Calculated properties

compound; symmetry; theory; result
InGa3O6; Cm; DFT (r2SCAN); "unit cell volume 227.8 Å³; number of formula units Z 2; volume per atom 11.39 Å³"
Nb; Im-3m; optB86b-vdW; "cell volume 35.95 Å³; number of atoms in the cell 2"
Pb2GeTe2Se2; P2_1/m; r2SCAN+rVV10; "volume of the unit cell (14 atoms) 416.9 Å³; volume per atom 29.78 Å³"
InAl5P6; C222; DFT (r2SCAN); "cell volume V 511.6 Å³; number of atoms in the cell 24"
HfTaN; P4/nmm; hybrid DFT (HSE06); "cell volume 84.63 Å³; number of atoms in the cell 6; volume per atom 14.11 Å³"
TaAl2; P4/mmm; PET-OMat-S (machine-learned potential); unit cell volume (3 atoms) 64.66 Å³
Nb2Ta2CN2; Imm2; SevenNet-0 (machine-learned potential); "volume of the conventional unit cell (Z = 2) 172.6 Å³; volume per atom 12.33 Å³"
TiTaC; P3m1; DFT (PBEsol); "unit cell volume 39.40 Å³; number of atoms in the cell 3; volume per atom 13.13 Å³"
ZnAlAsS; R3m; DFT (r2SCAN); volume of the unit cell (hexagonal axes, 12 atoms) 255.0 Å³
BaCdSe2; Pnma; r2SCAN+rVV10; "unit cell volume 472.8 Å³; number of atoms in the cell 16"
HfZrNi2Pd2In2; P-4m2; DFT (r2SCAN); "volume of the unit cell 132.5 Å³; number of formula units Z 1"
CsInBr2; C2/c; DFT (PBEsol); "volume of the unit cell 649.9 Å³; number of formula units Z 4"